DFT results

With SevenNet-0 (machine-learned potential), we obtain for CuIrTa2 (space group #139) a second-order elastic constant C11 of 212.7 GPa, a second-order elastic constant C12 of 155.0 GPa, a second-order elastic constant C13 of 192.8 GPa, a second-order elastic constant C33 of 271.6 GPa and a second-order elastic constant C44 of 63.41 GPa.

With PBE, we obtain for antiperovskite Fe3NSn (space group #221) a highest magnetic moment on any atom of 1.64 Bohr magnetons, a μ_0M_s of 1.02 T, an abs(P(EF)) of 60 % and a min(E_non-FM) − EFM of 2 meV per magnetic atom.

With r2SCAN, we obtain for BeGeSc (space group #194) a magnetic moment of 0.0 Bohr magnetons per atom.

With r2SCAN+U, we obtain for F7LiMgV (space group #20) a theoretical density of 3.25 g cm⁻³ and a formation energy with respect to competing phases of 38 meV/atom.

With PBE, we obtain for CMoSiW (space group #156) a density of states within about 0.2 eV of the Fermi energy of 0.350 states/eV per atom and a mean Fermi speed of 4.254 10⁵ m/s.

Calculations on LaNi4Sn2 (space group I4/mcm) with r2SCAN+rVV10 yield a theoretical density of 8.77 g cm⁻³, a formation energy with respect to competing phases of 2 meV/atom, an atomisation energy per atom of 4.83 eV atom⁻¹ and a total DOS at the Fermi energy of 0.55 per eV per atom.

With PBEsol, we obtain for As2HNa5 (space group #99) a theoretical density of 2.50 g cm⁻³.

Calculations on Lu3S4 (space group #139) with PBEsol with the coupling to phonons yield a Sommerfeld coefficient of 4.31 mJ/(mol K²).

With r2SCAN, we obtain for OSn (space group #45) a conduction-band effective mass of 0.51 m0.

Calculations on a freestanding sheet of brucite (H2MgO2) (2 layers) with rVV10 yield a cleaving energy of 0.6 J m-2.

Calculations on KPd2Se3 (space group #164) with HSE06 yield a calculated Eg^dir of 1.34 eV.

With r2SCAN+U, we obtain for FeH2MnO4 (space group #43) a V/N of 8 Å³ per atom.